r2SCAN with HSE06 band edges run on Ca2 F1 N1 (Fd-3m), N(F) center (remark: further charges may be stable) finished: emission FWHM at room temperature for electron capture in charge state -1 = 0.47 eV
r2SCAN with HSE06 band edges run on Ba4Sn3O10 (I4/mmm), K on Ba's site, site 4e at 0 0 0.3 finished: emission FWHM at room temperature for electron capture in charge state 0 = 0.56 eV
r2SCAN with HSE06 band edges run on Mo1 O3 (Pna2_1), Ta(Mo) center finished: emission FWHM at room temperature for electron capture in charge state 0 = 0.62 eV
HSE06 run on hexagonal La2O3, Cr(La) center finished: emission FWHM at room temperature for hole capture in charge state 0 = 0.82 eV
r2SCAN with HSE06 band edges run on Ba3Nb2O2(PO4)4 (P-1), interstitial H finished: emission FWHM at room temperature for hole capture in charge state 0 = 0.76 eV
r2SCAN+rVV10 with HSE06 band edges run on Te2SeO7 (Pmn21), C on O's site, site 2a at 0 0.66 0.56 finished: emission FWHM at room temperature for electron capture in charge state +2 = 0.71 eV
r2SCAN with HSE06 band edges run on Al2 B2 Ca1 O7 (R-3c), Va(O) center, 6a position with (x, y, z) = (0, 0, 0.25) (remark: further charges may be stable) finished: emission FWHM at room temperature for electron capture in charge state +1 = 0.84 eV
r2SCAN+rVV10 with HSE06 band edges run on Cl6 Cs2 Ge1 (Fm-3m), Va(Cl) center finished: emission FWHM at room temperature for hole capture in charge state 0 = 0.63 eV
r2SCAN with HSE06 band edges run on m-ZrO2, Sm(Zr) center finished: emission FWHM at room temperature for electron capture in charge state 0 = 0.73 eV
r2SCAN with HSE06 band edges run on B4 Ca1 S7 (Pmn2_1), N(S) center, site 4b, x/a = 0.24, y/b = 0.84, z/c = 0.51 (remark: further charges may be stable) finished: emission FWHM at room temperature for electron capture in charge state 0 = 0.38 eV
HSE06 run on alpha-AlF3, F(i) center finished: emission FWHM at room temperature for electron capture in charge state 0 = 0.99 eV
HSE06 run on Mg1 O1, Va(Mg) center finished: emission FWHM at room temperature for electron capture in charge state -1 = 0.73 eV
r2SCAN with HSE06 band edges run on Li2MgBr4 (Cmmm), Na on Mg's site (remark: further charges may be stable) finished: emission FWHM at room temperature for electron capture in charge state 0 = 0.66 eV
r2SCAN+rVV10 with HSE06 band edges run on Hf1 S2 (P6_3/mmc), Al(Hf) center finished: emission FWHM at room temperature for electron capture in charge state 0 = 0.48 eV
r2SCAN with HSE06 band edges run on orthorhombic Sr2ScGaO5, Mg(Ga) center (remark: further charges may be stable) finished: emission FWHM at room temperature for electron capture in charge state 0 = 0.65 eV
r2SCAN with HSE06 band edges run on S1 Se1 Zn2 (R3m), S(Zn) center, 3a position with (x, y, z) = (0, 0, 0) (remark: further charges may be stable) finished: emission FWHM at room temperature for hole capture in charge state -2 = 0.43 eV
r2SCAN with HSE06 band edges run on Ba1 O6 Te2 (Cmcm), S(O) center, 4c position, (x, y, z) = (0, 0.73, 0.25) (remark: further charges may be stable) finished: emission FWHM at room temperature for electron capture in charge state +1 = 0.52 eV
r2SCAN with HSE06 band edges run on Mg2GeO4 (Imma), N on O's site, site 8i at 0.22 0.25 0.0 (remark: further charges may be stable) finished: emission FWHM at room temperature for hole capture in charge state -1 = 0.69 eV
r2SCAN with HSE06 band edges run on Ca1 O5 Si2 (P-1), N(O) center, Wyckoff 2i, at 0.48 0.28 0.12 in direct coordinates finished: emission FWHM at room temperature for electron capture in charge state 0 = 0.88 eV
r2SCAN with HSE06 band edges run on Ba1 F6 Pb1 (R-3), Pb(Ba) center (remark: further charges may be stable) finished: emission FWHM at room temperature for electron capture in charge state +2 = 0.76 eV
r2SCAN+rVV10 with HSE06 band edges run on Ca5 Mg1 Te6 (C2/m), F(Te) center, Wyckoff 4i, at 0.26 0 0.74 in direct coordinates finished: emission FWHM at room temperature for hole capture in charge state 0 = 0.46 eV
r2SCAN with HSE06 band edges run on Sr4Hf3SnO12 (P-1), Sb on Sn's site finished: emission FWHM at room temperature for hole capture in charge state -1 = 0.72 eV
r2SCAN with HSE06 band edges run on Be1 S5 Zn4 (I-4m2), Va(S) center, 2c position, (x, y, z) = (0, 0.5, 0.25) finished: emission FWHM at room temperature for electron capture in charge state +2 = 0.52 eV
r2SCAN with HSE06 band edges run on Li8 Nb2 O9 (P-1), Cl(O) center, Wyckoff 2i, at 0.42 0.36 0.06 in direct coordinates (remark: further charges may be stable) finished: emission FWHM at room temperature for hole capture in charge state 0 = 0.69 eV
r2SCAN with HSE06 band edges run on Hf1 Na2 O7 Si2 (P-1), Hf(Si) center, Wyckoff 2i, at 0.19 0.56 0.66 in direct coordinates finished: emission FWHM at room temperature for electron capture in charge state +1 = 0.80 eV
r2SCAN with HSE06 band edges run on N3 W1 Y1 (C2/c), O(N) center, on the 8f position with (x, y, z) = (0.13, 0.24, 0.15) (remark: further charges may be stable) finished: emission FWHM at room temperature for hole capture in charge state 0 = 0.41 eV
r2SCAN with HSE06 band edges run on monoclinic GaAlO3 (C2/m), Ga vacancy finished: emission FWHM at room temperature for electron capture in charge state -2 = 0.76 eV
r2SCAN+rVV10 with HSE06 band edges run on S3 Se1 Sr4 (C2/m), N(S) center, Wyckoff 4i, at 0.25 0 0.75 in direct coordinates (remark: further charges may be stable) finished: emission FWHM at room temperature for electron capture in charge state 0 = 0.45 eV
r2SCAN with HSE06 band edges run on Bi1 Mg1 O5 V1 (P2_1/c), Va(Mg) center (remark: further charges may be stable) finished: emission FWHM at room temperature for electron capture in charge state -1 = 0.68 eV
r2SCAN+rVV10 with HSE06 band edges run on zinc-blende MgTe, Va(Mg) center finished: emission FWHM at room temperature for electron capture in charge state -1 = 0.38 eV
DD-RSH-CAM run on rhombohedral BaTiO3, O(i) center finished: emission FWHM at room temperature for electron capture in charge state +1 = 0.93 eV
r2SCAN with HSE06 band edges run on Ga5 O12 Sc3 (Ia-3d), Va(Sc) center finished: emission FWHM at room temperature for electron capture in charge state -2 = 0.75 eV